DFT results

r2SCAN predicts that VTiB₄ (space group No. 71) has a bare plasma frequency ω_pl of 5.39 eV, an rms band velocity at the Fermi level of 5.55 ×10⁵ m/s, a λ × ρ_0 of 9.76 ×10⁻¹⁶ Ω m², a plasma frequency along the direction where it is lowest of 4.82 eV, a largest principal plasma frequency of 5.72 eV and a best-axis ρλ of 8.75 ×10⁻¹⁶ Ω m².
r2SCAN predicts that MgIrGa5 (space group P4/mmm) has a bare plasma frequency ω_pl of 5.05 eV, an rms band velocity at the Fermi level of 7.92 ×10⁵ m/s, a λ × ρ_0 of 16.8 ×10⁻¹⁶ Ω m², a plasma frequency along the direction where it is lowest of 4.41 eV, a largest principal plasma frequency of 5.34 eV and a best-axis ρλ of 15.7 ×10⁻¹⁶ Ω m².
r2SCAN predicts that Al₃Cu₂IrZrHf₂ (space group No. 38) has a bare plasma frequency ω_pl of 3.09 eV, an rms band velocity at the Fermi level of 3.04 ×10⁵ m/s, a λ × ρ_0 of 17.1 ×10⁻¹⁶ Ω m², a plasma frequency along the direction where it is lowest of 2.60 eV, a largest principal plasma frequency of 3.85 eV and a best-axis ρλ of 12.4 ×10⁻¹⁶ Ω m².
r²SCAN+rVV10 predicts that ordered Ca₄Sb₂.₅As₀.₅ (space group No. 82) has a bare plasma frequency ω_pl of 1.92 eV, an rms band velocity at the Fermi level of 2.44 ×10⁵ m/s, a λ × ρ_0 of 37.1 ×10⁻¹⁶ Ω m², a plasma frequency along the direction where it is lowest of 1.85 eV, a largest principal plasma frequency of 1.96 eV and a best-axis ρλ of 35.0 ×10⁻¹⁶ Ω m².
r2SCAN gives Zr₂FeSrN₄ (space group No. 63) a bare plasma frequency ω_pl of 1.90 eV, an rms band velocity at the Fermi level of 2.57 ×10⁵ m/s, a λ × ρ_0 of 37.7 ×10⁻¹⁶ Ω m², a plasma frequency along the direction where it is lowest of 1.30 eV, a largest principal plasma frequency of 2.32 eV and a best-axis ρλ of 28.6 ×10⁻¹⁶ Ω m².
r2SCAN gives GaPt₂Ba (space group No. 59) a bare plasma frequency ω_pl of 4.18 eV, an rms band velocity at the Fermi level of 7.17 ×10⁵ m/s, a λ × ρ_0 of 21.9 ×10⁻¹⁶ Ω m², a plasma frequency along the direction where it is lowest of 1.47 eV, a largest principal plasma frequency of 5.29 eV and a best-axis ρλ of 14.8 ×10⁻¹⁶ Ω m².
r2SCAN gives Al₄NiTb (space group No. 63) a bare plasma frequency ω_pl of 4.38 eV, an rms band velocity at the Fermi level of 6.13 ×10⁵ m/s, a λ × ρ_0 of 16.8 ×10⁻¹⁶ Ω m², a plasma frequency along the direction where it is lowest of 3.01 eV, a largest principal plasma frequency of 5.13 eV and a best-axis ρλ of 12.4 ×10⁻¹⁶ Ω m².
r2SCAN gives NbMgSc₂C (space group No. 123) a bare plasma frequency ω_pl of 3.23 eV, an rms band velocity at the Fermi level of 3.82 ×10⁵ m/s, a λ × ρ_0 of 19.1 ×10⁻¹⁶ Ω m², a plasma frequency along the direction where it is lowest of 2.51 eV, a largest principal plasma frequency of 4.32 eV and a best-axis ρλ of 11.5 ×10⁻¹⁶ Ω m².
r2SCAN predicts that Rh5InAl4 (space group P4/mmm) has a bare plasma frequency ω_pl of 4.61 eV, an rms band velocity at the Fermi level of 6.66 ×10⁵ m/s, a λ × ρ_0 of 18.3 ×10⁻¹⁶ Ω m², a plasma frequency along the direction where it is lowest of 4.51 eV, a largest principal plasma frequency of 4.66 eV and a best-axis ρλ of 16.7 ×10⁻¹⁶ Ω m².
r2SCAN gives Hf4GaN2 (space group Cmcm) a bare plasma frequency ω_pl of 3.50 eV, an rms band velocity at the Fermi level of 4.71 ×10⁵ m/s, a λ × ρ_0 of 20.2 ×10⁻¹⁶ Ω m², a plasma frequency along the direction where it is lowest of 2.52 eV, a largest principal plasma frequency of 4.90 eV and a best-axis ρλ of 10.7 ×10⁻¹⁶ Ω m².
r2SCAN gives Bi₂Pt₂Pd₇ (space group No. 44) a bare plasma frequency ω_pl of 3.44 eV, an rms band velocity at the Fermi level of 3.27 ×10⁵ m/s, a λ × ρ_0 of 15.3 ×10⁻¹⁶ Ω m², a plasma frequency along the direction where it is lowest of 3.15 eV, a largest principal plasma frequency of 3.70 eV and a best-axis ρλ of 13.3 ×10⁻¹⁶ Ω m².
r2SCAN gives Ca₂SrBa₆ (space group No. 69) a bare plasma frequency ω_pl of 1.74 eV, an rms band velocity at the Fermi level of 3.09 ×10⁵ m/s, a λ × ρ_0 of 53.6 ×10⁻¹⁶ Ω m², a plasma frequency along the direction where it is lowest of 1.50 eV, a largest principal plasma frequency of 2.12 eV and a best-axis ρλ of 36.9 ×10⁻¹⁶ Ω m².
r2SCAN gives La12Ni6Ge (space group Im-3) a bare plasma frequency ω_pl of 2.01 eV, an rms band velocity at the Fermi level of 2.00 ×10⁵ m/s and a λ × ρ_0 of 26.8 ×10⁻¹⁶ Ω m².
r2SCAN gives CeNiSb2 (space group P21/m) a bare plasma frequency ω_pl of 2.93 eV, an rms band velocity at the Fermi level of 3.33 ×10⁵ m/s, a λ × ρ_0 of 21.6 ×10⁻¹⁶ Ω m², a plasma frequency along the direction where it is lowest of 1.62 eV, a largest principal plasma frequency of 3.59 eV and a best-axis ρλ of 14.2 ×10⁻¹⁶ Ω m².
r2SCAN gives Ni₄SrGe₂ (space group No. 140) a bare plasma frequency ω_pl of 3.71 eV, an rms band velocity at the Fermi level of 3.60 ×10⁵ m/s, a λ × ρ_0 of 13.4 ×10⁻¹⁶ Ω m², a plasma frequency along the direction where it is lowest of 3.24 eV, a largest principal plasma frequency of 4.50 eV and a best-axis ρλ of 8.88 ×10⁻¹⁶ Ω m².
r2SCAN gives TlLu₃C (space group No. 221) a bare plasma frequency ω_pl of 0.97 eV, an rms band velocity at the Fermi level of 3.80 ×10⁵ m/s and a λ × ρ_0 of 207 ×10⁻¹⁶ Ω m².
r2SCAN predicts that CuPt₄Sr₂Sb₃ (space group No. 115) has a bare plasma frequency ω_pl of 4.18 eV, an rms band velocity at the Fermi level of 6.23 ×10⁵ m/s, a λ × ρ_0 of 18.1 ×10⁻¹⁶ Ω m², a plasma frequency along the direction where it is lowest of 3.09 eV, a largest principal plasma frequency of 4.63 eV and a best-axis ρλ of 14.6 ×10⁻¹⁶ Ω m².
r2SCAN gives Y₇Sr (space group No. 225) a bare plasma frequency ω_pl of 1.58 eV, an rms band velocity at the Fermi level of 2.05 ×10⁵ m/s and a λ × ρ_0 of 46.2 ×10⁻¹⁶ Ω m².
r2SCAN predicts that SnAgEr (space group No. 186) has a bare plasma frequency ω_pl of 2.02 eV, an rms band velocity at the Fermi level of 5.49 ×10⁵ m/s, a λ × ρ_0 of 71.9 ×10⁻¹⁶ Ω m², a plasma frequency along the direction where it is lowest of 1.39 eV, a largest principal plasma frequency of 2.27 eV and a best-axis ρλ of 58.9 ×10⁻¹⁶ Ω m².
r2SCAN gives AlZn₂Cu₄Sc (space group No. 166) a bare plasma frequency ω_pl of 5.77 eV, an rms band velocity at the Fermi level of 6.87 ×10⁵ m/s, a λ × ρ_0 of 10.7 ×10⁻¹⁶ Ω m², a plasma frequency along the direction where it is lowest of 5.66 eV, a largest principal plasma frequency of 5.83 eV and a best-axis ρλ of 10.4 ×10⁻¹⁶ Ω m².
r2SCAN gives AlFe₂Si (space group No. 221) a bare plasma frequency ω_pl of 4.86 eV, an rms band velocity at the Fermi level of 3.90 ×10⁵ m/s, a λ × ρ_0 of 9.16 ×10⁻¹⁶ Ω m² and a degree of spin polarization of the current of -8 %.
r2SCAN predicts that AlPdRuMn (space group No. 216) has a bare plasma frequency ω_pl of 3.58 eV, an rms band velocity at the Fermi level of 3.48 ×10⁵ m/s and a λ × ρ_0 of 14.5 ×10⁻¹⁶ Ω m².
r2SCAN gives AgCoLa₂ (space group No. 38) a bare plasma frequency ω_pl of 1.93 eV, an rms band velocity at the Fermi level of 2.37 ×10⁵ m/s, a λ × ρ_0 of 33.5 ×10⁻¹⁶ Ω m², a plasma frequency along the direction where it is lowest of 1.67 eV, a largest principal plasma frequency of 2.14 eV and a best-axis ρλ of 27.4 ×10⁻¹⁶ Ω m².
r2SCAN predicts that Ta₂TiC₃ (space group No. 71) has a bare plasma frequency ω_pl of 6.79 eV, an rms band velocity at the Fermi level of 8.10 ×10⁵ m/s, a λ × ρ_0 of 8.96 ×10⁻¹⁶ Ω m², a plasma frequency along the direction where it is lowest of 6.41 eV, a largest principal plasma frequency of 7.00 eV and a best-axis ρλ of 8.47 ×10⁻¹⁶ Ω m².